First-principles data

Within HSE06 + SOC, AgAuTe in C2/m, #12 is found to have a σ/τ at zero doping and T = 300 K of 78 ×10¹⁸ per Ω m s, a σ/τ at zero doping and T = 600 K of 79 ×10¹⁸ per Ω m s and a σ/τ at zero doping and T = 900 K of 81 ×10¹⁸ per Ω m s.
Within r2SCAN+rVV10, C19H16N2OS in P1 is found to have an elastic constant C<sub>44</sub> of 8.4 GPa, an elastic constant C<sub>55</sub> of 4.4 GPa, an elastic constant C<sub>66</sub> of 3.4 GPa, an elastic constant C<sub>14</sub> of -3.8 GPa, an elastic constant C<sub>15</sub> of 0.2 GPa and an elastic constant C<sub>16</sub> of -0.1 GPa.
spinel manganese gallium oxide was studied in r2SCAN+U, where its specific heat (300 K) equals 0.522 J g⁻¹ K⁻¹.
Within r2SCAN + SOC, hole-type charge carriers in HoAgTe<sub>2</sub> in P-42<sub>1</sub>m, #113 (remark: The undoped crystal's own electrons and holes change the coefficient by 10 μV/K or more up to 10¹⁸ per cm³ at 900 K, and the second set's often at heavier doping and lower temperature too. Those values hang on the gap, and on giving electrons and holes the same relaxation time. r2SCAN usually makes a gap too narrow. In the DFT code and without spin-orbit coupling, HSE06 gives these bands a gap of 1.42 eV) is found to have a Seebeck coefficient α for a doping density of 1e+18/cm³ at 600 K of 538 μV K⁻¹, a Seebeck coefficient α for a doping density of 1e+19/cm³ at 600 K of 345 μV K⁻¹, a Seebeck coefficient α for a doping density of 1e+20/cm³ at 600 K of 177 μV K⁻¹ and a Seebeck coefficient α for a doping density of 1e+21/cm³ at 600 K of 74 μV K⁻¹.
Within r2SCAN + SOC, V<sub>2</sub>RuB<sub>2</sub> in P4/mbm, #127 is found to have a spin magnetisation of 0.13 T.
Within r2SCAN+rVV10, the Mössbauer hyperfine parameters of 237Np in K<sub>4</sub>LaNp<sub>3</sub>S<sub>8</sub> in R-3m, #166 is found to have an isomer shift (IS) at the Np site relative to NpAl<sub>2</sub> of 22 mm/s.
Within HSE06, CsBF<sub>4</sub> (cesium fluoborate) in Pnma, #62 is found to have an optical permittivity ε<sub>opt</sub> of 1.86, an optical refractive index of 1.36, a n<sub>max</sub> − n<sub>min</sub> of 0.005, a reflectivity below the band gap of 0.024 and an electronic part of the polarisability (α<sub>el</sub>) of 5.64 Å³ per formula unit. In the lab, it shows a refractive index of 1.36 (barite type, at 589 nm, single value).
MgZr2Rh in P4mm (at 3 GPa) was studied in HISS, where its lowest zone-centre optic mode frequency (negative when imaginary) equals 135.1 cm^-1.